First-principles data

According to r2SCAN+rVV10, BaSn2Sb2 in I4/mmm has an absorptive part ε2 of the interband dielectric function averaged from 800 to 2500 nm of 21. According to Boltzmann equation in r2SCAN+rVV10, Ba2CaBi2 in Pnma (temperature: 300) has an average lattice thermal conductivity at room temperature (r2SCAN+rVV10) of 0.44 W m⁻¹ K⁻¹, a r2SCAN BTE phonon thermal conductivity κph in the direction of poorest heat conduction at room temperature of 0.33 W m⁻¹ K⁻¹, a max-to-min anisotropy ratio of the phonon thermal conductivity at room temperature from r²SCAN BTE calculations of 1.69, a r2SCAN BTE mode-averaged phonon linewidth normalized by frequency at room temperature of 3.50 % and a proportion of κL due to wave-like phonon tunnelling at room temperature (Boltzmann equation, r2SCAN) of 25.00 %.